Crystal & Symmetry & Method & Result \\
\hline
Au$_2$CuPS$_4$ & I$\bar{4}$, No. 82 & r2SCAN & conventional cell volume 313.0 Å³; number of atoms in the cell 16 \\
Ba$_2$N$_2$F & C2/c, No. 15 & HSE06 & unit cell volume 402.4 Å³; number of atoms in the cell 20; volume per atom 20.12 Å³ \\
Cu$_2$F$_3$ & P$\bar{1}$, No. 2 & r2SCAN+U & unit cell volume 125.5 Å³; number of atoms in the cell 10; volume per atom 12.55 Å³ \\
La$_2$CrO$_6$ & C2/c, No. 15 & r2SCAN & unit-cell volume (36 atoms) 513.0 Å³ \\
PdSeO$_3$ & C2/m, No. 12 & r2SCAN+rVV10 & volume of the conventional unit cell 290.6 Å³; number of formula units Z 4; volume per atom 14.53 Å³ \\
TaMoC & C2/m & r2SCAN & unit cell volume 157.8 Å³; number of atoms in the cell 12; volume per atom 13.15 Å³ \\
rock-salt CdO & - & PBE & unit cell volume (8 atoms) 109.4 Å³ \\
Pd$_6$HgTe$_2$ & I4mm, No. 107 & r2SCAN+rVV10 & unit cell volume (Z = 2) 337.0 Å³ \\
Ba$_2$LaSbO$_6$ & R$\bar{3}$, No. 148 & r2SCAN & volume of the conventional unit cell (hexagonal axes, 30 atoms) 484.0 Å³ \\
Ti3In & P4/mmm & LDA & conventional cell volume 68.49 Å³; number of atoms in the cell 4 \\
CoNiSn$_3$ & P$\bar{3}$m1, No. 164 & r2SCAN & conventional cell volume (10 atoms) 185.0 Å³; volume per atom 18.50 Å³ \\
Ca$_5$Bi$_2$Se$_2$ & C2/m, No. 12 & r2SCAN+rVV10 & unit-cell volume 605.9 Å³; number of formula units Z 2 \\
FeB2 & P63/mmc & MACE-MPA-0 (machine-learned potential) & cell volume (6 atoms) 44.46 Å³; volume per atom 7.410 Å³ \\
Pd$_3$Hg$_2$O$_2$ & R$\bar{3}$m, No. 166 & r2SCAN & unit-cell volume (hexagonal axes, 21 atoms) 374.4 Å³ \\
CdBeSSe & P3m1 & PET-OMat-S (machine-learned potential) & cell volume (12 atoms) 259.4 Å³ \\
TaW2NbP4 & P-6m2 & mBEEF & conventional cell volume 118.1 Å³; number of formula units Z 1; volume per atom 14.76 Å³ \\